{"compound": "tetragonal Cd₂SeTe", "space_group": "P4̄m2", "method": "DFT (PBEsol)", "Grüneisen γ(300 K)": 0.481, "isobaric heat capacity C_p at T = 300 K [J/(mol K)]": 97.08, "298.15 K entropy [J/(mol K)]": 181.80}